compound & symmetry & case & functional & r2SCAN work of adhesion to Zn(0001) [J m⁻²] \\
\hline
Ta7C3 & P-3, trigonal & partner: Zn(0001) & r²SCAN & 3.32 \\